r2SCAN+SOC predicts that Cs₂Au₂ThSe₄ (C2/m) has a spin splitting ΔEVB of 0.00 meV, a spin-splitting parameter α of the valence band of 0.00 eV Å, a spin-orbit-induced spin splitting in the conduction band of 0.00 meV and a linear spin-splitting coefficient of the conduction band of 0.00 eV Å.

r2SCAN+SOC gives K₃ReO₂(CN)₄ (P1̄) a spin splitting ΔEVB of 0.00 meV, a spin-splitting parameter α of the valence band of 0.00 eV Å, a spin-orbit-induced spin splitting in the conduction band of 0.00 meV and a linear spin-splitting coefficient of the conduction band of 0.00 eV Å.

r2SCAN+SOC predicts that CuAsF₆ (P3̄1c) has a spin splitting ΔEVB of 0.00 meV, a spin-splitting parameter α of the valence band of 0.00 eV Å, a spin-orbit-induced spin splitting in the conduction band of 0.00 meV and a linear spin-splitting coefficient of the conduction band of 0.00 eV Å.

r2SCAN+SOC predicts that LiH2SI (Pmma) has a spin splitting ΔEVB of 0.00 meV, a spin-splitting parameter α of the valence band of 0.00 eV Å, a spin-orbit-induced spin splitting in the conduction band of 0.00 meV and a linear spin-splitting coefficient of the conduction band of 0.00 eV Å.

r2SCAN+SOC gives NaAg₂Be₂F₇ (R32) a spin splitting ΔEVB of 40 meV, a spin-splitting parameter α of the valence band of 0.16 eV Å and a spin-orbit-induced spin splitting in the conduction band of 0.00 meV.

r2SCAN+SOC gives Sb₂OTe₂ (C2/m) a spin splitting ΔEVB of 0.00 meV, a spin-splitting parameter α of the valence band of 0.00 eV Å, a spin-orbit-induced spin splitting in the conduction band of 0.00 meV and a linear spin-splitting coefficient of the conduction band of 0.00 eV Å.

r2SCAN+SOC gives Rb₅CuP₂ (P6₃/mmc) a spin splitting ΔEVB of 0.00 meV, a spin-splitting parameter α of the valence band of 0.00 eV Å, a spin-orbit-induced spin splitting in the conduction band of 0.00 meV and a linear spin-splitting coefficient of the conduction band of 0.00 eV Å.

r2SCAN+SOC gives Ag₂In₂GeSe₆ (Cc) a spin splitting ΔEVB of 0.00 meV, a spin-splitting parameter α of the valence band of 0.08 eV Å, a spin-orbit-induced spin splitting in the conduction band of 0.00 meV and a linear spin-splitting coefficient of the conduction band of 0.06 eV Å.